DFT results

When AgNi2VS4 (space group No. 111) ((001) biaxial strain, ε_∥ = +2%, ε_⊥ = 0) is calculated with PBEsol+DMFT, the electronic heat capacity coefficient γ is 59.336 mJ/(mol K²).

We ran PBEsol+DMFT on Rh2Al3 (space group No. 164) and found that its electronic heat capacity coefficient γ is 7.195 mJ/(mol K²).

When Ta3W4Cr (space group No. 123) is calculated with PBEsol+DMFT, the electronic heat capacity coefficient γ is 8.928 mJ/(mol K²).

We ran PBEsol+DMFT on B11 TiAu (space group P4/nmm) and found that its electronic heat capacity coefficient γ is 2.926 mJ/(mol K²).